Computed values

Crystal; Symmetry; System; Theory; Remark; Magnetic moment per atom [μ_B/atom]
Cs5Pb3F15; R3m; -; r²SCAN+rVV10; -; 0.0
KNb3O7; Pmmm; -; r²SCAN; -; 0.0
Cs2U3Ti2O13; R-3m; -; r²SCAN+U; the magnetic order is undecided; 0.1
Lu2IrPd; I4/mmm; -; r²SCAN; -; 0.0
Au5Cd; C2/m; -; r²SCAN; -; 0.0
NiTe; P6_3/mmc; fixed PdTe cell; DFT-LDA; -; 0.0
Nd2CrN2S; Pmmn; -; r²SCAN; 4f moments left out; 0.0
NaLiPt2Zn4; P4/mmm; -; r²SCAN; -; 0.0
Na2Al3AsTe4; P1; -; HSEsol; -; 0.0
Sc2ZrS4; Cmmm; -; GGA-PBEsol; -; 0.0
CrGe; C2/m; -; r²SCAN; -; 0.0
Ba2Ca7B18S36; P-3; -; HSE; -; 0.0